First-principles data

NbAlB3 (Cmcm) was studied in r²SCAN (remark: metallic, and in good metals electrons carry most of the heat), where its Pugh ratio (K/G) equals 1.58, its compressional wave velocity equals 8.96 km s⁻¹, its S-wave velocity VS equals 5.25 km s⁻¹, its average speed of sound equals 5.82 km s⁻¹, its Debye temperature θD equals 818 K and its κL,min equals 2.4 W/mK. InNbO4 (P2/c) was studied in r²SCAN, where its Pugh ratio (K/G) equals 2.68, its compressional wave velocity equals 6.62 km s⁻¹, its S-wave velocity VS equals 3.31 km s⁻¹, its average speed of sound equals 3.71 km s⁻¹, its Debye temperature θD equals 481 K and its κL,min equals 1.4 W/mK.